DFT results

Task: estimate the r²SCAN+rVV10 shifted to the HSE06 gap result for TlAcI (space group R-3m).
Answer: ordinary refractive index at 589 nm 3.50 and refractive index nc at 589 nm 3.74

Task: estimate the DFT (r2SCAN) result for Hf3Mn2Co7 (space group R-3m).
Answer: Vzz(Mn) -2.84 ×10²¹ V/m², quadrupole asymmetry parameter for manganese 0.00, Mn quadrupolar coupling magnitude 22.7 MHz and position of the highest-frequency peak in the manganese NQR spectrum 6.80 MHz

Q: What does DFT (r2SCAN) give for BaAu2InSn(100) surface (space group I-4m2) (thickness t = 9.3 Å)?
A: The WF is 3.79 eV.

Q: What does DFT (r2SCAN) give for TaSeO5 (space group P1) (remark: signs depend on the cell's orientation)?
A: The e31 is -0.25 C/m², the e32 is -0.36 C/m², the e33 is 0.39 C/m², the e34 is 0.26 C/m², the e35 is -0.17 C/m² and the e36 is -0.14 C/m².

Task: estimate the r²SCAN+rVV10 result for ordered Mg0.5Cd0.5Te0.25Se0.75 (space group C2) (remark: the crystal is unstable).
Answer: reaction energy for release of solid selenium 1.08 eV per Se atom

Task: estimate the MACE-MPA-0 (machine-learned potential) result for TiTaV2O6 (space group R3).
Answer: c44 76.10 GPa, ν (Hill average) 0.357, polycrystalline longitudinal elastic wave velocity vl 6.525 km/s, polycrystalline transverse sound velocity 3.075 km/s and elastic Debye temperature θD 459.1 K

Q: What does DFT-PBEsol give for Sc3Bi2S (space group Immm)?
A: The wavenumber of the lowest-lying optical phonon at the Brillouin zone centre (negative if imaginary) is 44.65 cm⁻¹.

Q: What does HSE06 + spin-orbit coupling give for TaB (space group Cmcm)?
A: The undoped electrical conductivity over relaxation time along the a axis at 300 K is 320 ×10¹⁸ per Ω m s, the undoped electrical conductivity over relaxation time along the a axis at 600 K is 320 ×10¹⁸ per Ω m s, the undoped electrical conductivity over relaxation time along the a axis at 900 K is 320 ×10¹⁸ per Ω m s, the intrinsic b-axis conductivity normalised by the relaxation time τ at 300 K is 480 ×10¹⁸ per Ω m s, the intrinsic b-axis conductivity normalised by the relaxation time τ at 600 K is 480 ×10¹⁸ per Ω m s and the intrinsic b-axis conductivity normalised by the relaxation time τ at 900 K is 480 ×10¹⁸ per Ω m s.